Simulation summary

r2SCAN run on W2SbAs3O12 [#6] finished: unit cell volume (Z = 1) = 246.4 Å³
rev-vdW-DF2 run on Sn3TaTe5SSe2 [#6] finished: unit cell volume = 346.9 Å³, number of formula units Z = 1